First-principles data

crystal & space group & system & method & remark & result \\
\hline
Cu₂NiS₃ & Cc & - & r2SCAN & - & elastic tensor component C11 128 GPa; elastic tensor component C12 72.4 GPa; elastic tensor component C13 67.1 GPa; elastic tensor component C22 131 GPa; elastic tensor component C23 64.7 GPa; elastic tensor component C33 139 GPa \\
Li₂NpSn₃Se₆ & C2/m & - & r2SCAN+rVV10 & - & magnetic moment per atom 0.00 μB per atom \\
KNaCeSe₃ & P2₁/m & - & r2SCAN+rVV10 & - & hull distance 45 meV atom⁻¹; cohesion energy 4.08 eV/atom; density 4.28 g/cm^3 \\
NaTl2WF6 & C2/m & - & r2SCAN+U & - & ΔHf -2.44 eV/atom \\
delta′-dititanium nitride (0 0 1) surface & - & outermost layer Ti, subsurface N & r2SCAN & - & surface formation energy 2.06 J/m^2 \\
Zn4Te3Se & P-43m & F on Se's site & r2SCAN+rVV10 with HSE06 band edges & - & transition level (+/−) above Ev 1.38 eV; transition level (+/−) below Ec 0.71 eV \\
TiTa₂Nb₂C₄ & Cm & - & HSE06 & - & near-Fermi-level density of states (DOS, window half-width ≈ 0.4 eV) 0.309 states/eV per atom \\
AgCd₂GaS₄ & Pmn2₁ & conduction electrons & HSE06 + SOC & - & thermoelectric power (TEP) at 900 K with doping of 1e+18 per cubic centimetre -423 μV K⁻¹; thermoelectric power (TEP) at 900 K with doping of 1e+19 per cubic centimetre -232 μV K⁻¹; thermoelectric power (TEP) at 900 K with doping of 1e+20 per cubic centimetre -84 μV K⁻¹ \\
TiFeCoSi & F-43m & - & r2SCAN & - & bulk modulus 210 GPa \\
amorphous silicon-hydrogen (54 at.% Si and 46 at.% H, ρ = 1.704 g/cm³) & - & - & r2SCAN+rVV10 & a learned potential made the glass; this method failed its lab check; its conductivities tend to be low & diffuson thermal conductivity (Allen-Feldman) at 300 K 0.412 W/(m K); heat diffusivity at 300 K 0.253 mm²/s \\
SrCa₃Cr₄O₈ & P4/mmm & - & r2SCAN+U & - & density 4.51 g/cm^3; decomposition energy (negative if stable) 90 meV atom⁻¹ \\
V₃Ni₅Sb₅ & C2 & 121Sb Mössbauer effect & r2SCAN & - & mean IS (vs. InSb) 1.79 mm/s \\
nickel(II) niobate (1 0 0) surface & Pbcn & outermost layer a half layer of Ni, subsurface O, from the bulk band edges & r2SCAN+U & - & surface ionization potential 5.95 eV \\
TiV₂Se₄ & C2/m & at T = 600 K & r2SCAN & - & frequency at 50% cumulative lattice thermal conductivity 61 cm-1; frequency at 90% cumulative lattice thermal conductivity 134 cm-1 \\
L10 AuCu (1 0 1) surface & P4/mmm & 19.9 Å thick & r2SCAN & - & calculated VBM–CBM gap 0.00 eV \\
C4Si & R3m & - & MEAM (force field) & - & V/N 6.8 A^3/atom \\
KAg₃TiS₄ & P-43m & - & r2SCAN+rVV10 shifted to the HSE06 gap & - & linear absorption coefficient (direct transitions, 589 nm) 0.00 per μm; maximum theoretical PV efficiency for a 0.5-micrometer-thick absorber (direct absorption only) 3.2 % \\
HgCd₂Se₃ & Cc & - & r2SCAN+rVV10 & - & vibrational Helmholtz energy A_vib at 50 K 19 meV atom⁻¹; vibrational Helmholtz energy A_vib at 100 K 11 meV atom⁻¹; vibrational Helmholtz energy A_vib at 200 K -20 meV atom⁻¹; vibrational Helmholtz energy A_vib at 298 K -62 meV atom⁻¹; vibrational Helmholtz energy A_vib at 600 K -236 meV atom⁻¹; vibrational Helmholtz energy A_vib at 1000 K -526 meV atom⁻¹ \\
TlCuPS₃ & P2₁/c & - & r2SCAN & - & valence-band hole effective mass at an angle of 6° to c 3.8 m_0; hole effective mass along [010] 4.5 m_0; hole effective mass at 6° from the normal to the bc plane 8.0 m_0 \\
Ge₂S₃ & Pnma & - & r2SCAN+rVV10 & - & number of electrons in occupied 4s states per Ge atom 1.5; VBM-referenced center of mass of the occupied Ge 4s partial DOS -7.90 eV; number of electrons in occupied 4p states per Ge atom 2.1; number of electrons in occupied 3p states per S atom 4.4; VBM-referenced center of mass of the occupied S 3p partial DOS -3.19 eV \\
Nb2Ni3Pt4 & C2/m & - & r2SCAN & - & ΔHf -0.53 eV/atom \\
LiSbS2 & C2/c & - & r2SCAN & - & number of electrons in occupied 5s states per Sb atom 1.8; VBM-referenced center of mass of the occupied Sb 5s partial DOS -8.88 eV; number of electrons in occupied 5p states per Sb atom 2.4; number of electrons in occupied 3p states per S atom 4.8; VBM-referenced center of mass of the occupied S 3p partial DOS -3.20 eV \\
Mg16Si7PoO32 & P-43m & - & r2SCAN0 & - & V/N 9.6 A^3/atom \\
Na₂Fe₂OSe₂ & I4/mmm & - & HSE06 & - & calculated smallest direct band-gap energy Eg,dir 2.85 eV \\